formula	space group	method	average bond length from Ga to its 4 closest atoms [Å]
InGaSe3	Cc	r²SCAN	2.436